Calculated properties

We ran r2SCAN+rVV10 on LiI(100) on NbRuSb(110) and found that its work of separation is 0.785 J m-2, its d_min (film–substrate) is 2.75 angstrom and its interface dipole potential is -1.14 eV.
We ran r2SCAN on Ba3RhSn3 (C2/m, no. 12) and found that its number of 5p electrons per barium atom in filled states is 6.0, its DOS-weighted average of E − E_F over occupied Ba 5p states is -13.98 eV, its number of 4d electrons per rhodium atom in filled states is 8.6, its DOS-weighted average of E − E_F over occupied Rh 4d states is -1.95 eV, its number of 5s electrons per tin atom in filled states is 1.6 and its DOS-weighted average of E − E_F over occupied Sn 5s states is -7.06 eV.
We ran r2SCAN on Ni2MnSe4 (C2/m, no. 12) and found that its unscreened plasma frequency is 2.40 eV, its Fermi velocity v_F (rms) is 2.89 ×10⁵ m/s, its figure of merit ρ_0λ is 26.4 ×10⁻¹⁶ Ω m², its minimum plasma energy ħω_p is 1.96 eV, its ω_p,max is 2.72 eV and its figure of merit ρλ along the optimal transport axis is 20.5 ×10⁻¹⁶ Ω m².
We ran PBEsol on AgTlI2 (I4/mcm) (at 1 GPa) and found that its lowest optical phonon frequency at Γ (imaginary shown as negative) is 22.29 cm-1.
When the (101) surface of BaCe2ZnS5 (I4/mcm) (ending in half a plane of S over S and Ce, from the bulk band edges) is calculated with r2SCAN, the valence band maximum below the vacuum level is 4.79 eV.
When ThNBr (P4/nmm, no. 129) (temperature: 600 K) is calculated with r2SCAN+rVV10, the κ-weighted median phonon group velocity for transport along the least conductive direction is 1.1 km/s and the median lifetime of phonons carrying heat along the worst-conducting direction is 5.3 ps.
When the (311) facet of Co15Ga16Sn (Fm-3m, no. 225) is calculated with r2SCAN, the surface formation energy is 1.33 J m-2.
We ran PET-OMat-S+D3(BJ) (machine-learned potential) on Ba2SrSb2 (P-3m1, no. 164) and found that its lowest optical phonon frequency at Γ (imaginary shown as negative) is 55.76 cm-1, its average lattice thermal conductivity at 300 K is 1.017 W m-1 K-1, its phonon thermal conductivity perpendicular to the c-axis at 300 K is 0.966 W m-1 K-1, its c-axis component of the lattice thermal conductivity tensor at 300 K is 1.118 W m-1 K-1 and its mean κ_lat of the monoisotopic crystal at T = 300 K is 1.018 W m-1 K-1.
When Lu2TiO5 (P21/c) (no spin) is calculated with r2SCAN, the volume is 11.8 Å³/atom.
We ran r2SCAN+rVV10 shifted to the HSE06 gap on RbPdPS4 (I4/mcm, no. 140) and found that its zero-frequency electronic refractive index is 2.09, its high-frequency dielectric constant is 4.37, its real refractive index (589 nm) is 2.20, its Δn (long-wavelength limit) is 0.441, its refractive-index anisotropy at 589 nm is 0.570 and its lowest photon energy with direct absorption coefficient α_dir ≥ 1 μm⁻¹ is 3.21 eV.
When BaHfGe2O7 (C2) is calculated with r2SCAN (remark: signs depend on the cell's orientation), the electro-optical coefficient r32 is -2.05 pm/V, the electro-optical coefficient r43 is -2.01 pm/V, the electro-optical coefficient r41 is 1.26 pm/V, the electro-optical coefficient r12 is -0.84 pm/V, the electro-optical coefficient r52 is 0.69 pm/V and the electro-optical coefficient r61 is 0.43 pm/V.
We ran r2SCAN and r2SCAN+rVV10 on GaAlSb2 (I-42d) and found that its static dielectric constant ε_0 is 13.4.
We ran LDA on Hf2IrGa3 (R-3m) and found that its N(E) within ~0.2 eV of E_F is 0.542 states/eV per atom.
When a V_As center in K3Ag3As2 (R-3m, no. 166) is calculated with r2SCAN+rVV10 with HSE06 band edges, the zero-phonon transition energy for hole capture by the q = 0 defect is 1.49 eV, the relaxation energy E_rel (hole capture, initial charge 0) is 0.18 eV, the average vibrational quantum for hole capture by a center of charge 0 is 16 meV, the Huang–Rhys factor (lower bound) for hole capture in the 0 charge state is 11.1, the classical barrier for nonradiative hole capture in charge state 0 is 2.41 eV and the luminescence band maximum for radiative capture of a hole by the defect with charge 0 is 1.31 eV.
We ran r2SCAN on V2CoRh (P4/mmm, no. 123) and found that its unscreened plasma frequency is 5.31 eV, its Fermi velocity v_F (rms) is 3.66 ×10⁵ m/s, its figure of merit ρ_0λ is 7.00 ×10⁻¹⁶ Ω m², its minimum plasma energy ħω_p is 4.39 eV, its ω_p,max is 5.71 eV and its figure of merit ρλ along the optimal transport axis is 5.77 ×10⁻¹⁶ Ω m².
We ran revTPSS on a H_i center in PdIn3 (Cmcm, no. 63) (remark: in a cell of 16 atoms) and found that its binding energy of a single interstitial H atom is -0.99 eV and its volume occupied by a single inserted H atom is 6.4 Å3.